Compound; Symmetry; System; Functional; Result
Al2Ca3Ge2; Immm; -; DFT-r2SCAN; "resistivity rise at 300 K 0.37 % per K; resistivity at 77 K 7.4 μΩ cm; resistivity of 8nm wire along best of three axes at 300 K 52 μΩ cm; current weighted mean free path at 300 K 8.4 nm; Drude lifetime at 300 K 15 fs; electronic thermal conductivity by Wiedemann Franz at 300 K 15 W/(m K)"
cinnabar (mercury(II) sulfide); -; silver incorporated on the mercury sublattice (AgHg), growth conditions giving the lowest defect formation energy; r²SCAN+rVV10 with HSE06 band edges; formation energy with Fermi level in mid gap 0.37 eV
Co2FeRhSe6; R3; -; DFT-r2SCAN; states at the Fermi level 0.25 per eV per atom
Bi2CuFeO6; R3; -; r²SCAN+U; "elastic constant (C11) 233 GPa; elastic constant (C12) 121 GPa; elastic constant (C13) 62.9 GPa; elastic constant (C33) 166 GPa; elastic constant (C44) 56.2 GPa; elastic constant (C14) 13.4 GPa"
Co3Cr(10-10) surface; P-6m2; -; DFT-r2SCAN; surface energy 2.15 J/m2
ordered LaCd0.5Zn0.5SbO; P-4m2; -; DFT-PBEsol; elastic Debye temperature 220.8 K
magnesium telluride; F-43m; -; PBEsol, with the gap widened to HSE06's; "electronic permittivity with the gap widened to HSE06's 5.0; static permittivity with the gap widened to HSE06's 7.1"
C3GaTa4(10-12) surface; P63/mmc; -; DFT-r2SCAN; work function 3.81 eV
ZnInF3; Cmcm; -; DFT-HSE06; calculated layer band gap 0.77 eV
C20H28S4; P-1; -; r²SCAN+rVV10; "gap slope with pressure -170 meV/GPa; calculated gap slope with log volume 1.83 eV; calculated least direct gap slope with log volume 1.83 eV; hydrostatic bulk modulus 10.7 GPa"
cobalt metal; P6/mmm; -; DFT-r2SCAN; nearest neighbours (Co–Co) 2.27 Å
CoNi2Pt; Pmm2; -; DFT-r2SCAN; "plasma frequency 6.10 eV; rms Fermi velocity 4.00 ×10⁵ m/s; resistivity times mean free path 7.10 ×10⁻¹⁶ Ω m²; lowest plasma frequency 5.67 eV; highest plasma frequency 6.65 eV; resistivity times mean free path along best axis 5.51 ×10⁻¹⁶ Ω m²"
SiTiW; P4/nmm; cell parameters taken from TiVSi; DFT-r2SCAN; lowest optical phonon at the zone centre (negative if imaginary) 162.3 cm⁻¹
C12H13CuN3O8; P-1; -; r²SCAN+rVV10 shifted to the HSE06 gap; "refractive index at 589 nm (at 51° from b) 1.50; refractive index at 589 nm (at 38° from a) 1.86; refractive index at 589 nm (at 37° from c) 1.91"
MgMo3S4; P-1; -; DFT-r2SCAN; "elastic constant (C44) 38.5 GPa; elastic constant (C55) 58.9 GPa; elastic constant (C66) 35.8 GPa; elastic constant (C14) -3.0 GPa; elastic constant (C15) 11.1 GPa; elastic constant (C16) 6.3 GPa"
GaLaNiRhSb; P4/nmm; -; DFT-r2SCAN; "states at the Fermi level per eV per atom of its element (La 5d) 0.59; states at the Fermi level per eV per atom of its element (La 4f) 0.081; states at the Fermi level per eV per atom of its element (Ni 3d) 0.68; states at the Fermi level per eV per atom of its element (Rh 4d) 0.43; states at the Fermi level per eV per atom of its element (Ga 4s) 0.036; states at the Fermi level per eV per atom of its element (Ga 4p) 0.36"
ordered Sc0.5Ga0.25Al0.25N(010) surface; C2/m; 6.1 Å thick; DFT-HSE06; surface energy 2.35 J/m2
Au2MgMn; Fm-3m; -; DFT-r2SCAN; "nearest neighbours (Mg–Au) 2.80 Å; nearest neighbours (Mn–Au) 2.80 Å"
Cr2O8RhTl; P-3m1; -; r²SCAN shifted to the HSE06 gap; "refractive index at long wavelengths 2.43; electronic permittivity 5.89; refractive index at 589 nm 2.74; birefringence at long wavelengths 0.203; birefringence at 589 nm 0.437; onset of direct absorption at 1 per μm 2.63 eV"
RbLu(SO4)2; P2/c; at 600 K; DFT-r2SCAN; "lattice thermal conductivity (a) 0.67 W/(m K); lattice thermal conductivity (c) 0.92 W/(m K)"
Br6Li2MnSn; R3; -; r²SCAN+U+rVV10; "energy above hull 40 meV/atom; density 4.21 g/cm³; formation energy with spin-orbit coupling -1.275 eV/atom"
Cs4PtS; P4/mmm; -; DFT-r2SCAN; energy of formation -0.67 eV/atom
CuNi4ScSn5Ti4; R3m; temperature: 300; DFT-r2SCAN; "lattice thermal conductivity in its best direction at 300 K by the Boltzmann equation in r2SCAN 11.87 W/(m K); mean lattice thermal conductivity with one isotope of each element at 300 K by the Boltzmann equation in r2SCAN 11.60 W/(m K); share of the heat-carrying phonons' scattering that is by four-phonon collisions at 300 K by the Boltzmann equation in r2SCAN 3.0 %; free path beyond which half of the heat is carried at 300 K by the Boltzmann equation in r2SCAN 84.6 nm; lattice thermal conductivity along a at 300 K by the Boltzmann equation in r2SCAN 11.87 W/(m K); lattice thermal conductivity along b at 300 K by the Boltzmann equation in r2SCAN 11.87 W/(m K)"
4H-SiC; P63mc; N on C's site next to interstitial F; DFT-HSE06; "binding energy (positive if they attract) (N_C(+1) + F_i(+1) → N_C–F_i(+2)) -0.18 eV; binding energy (positive if they attract) (N_C(+1) + F_i(-1) → N_C–F_i(0)) 0.88 eV"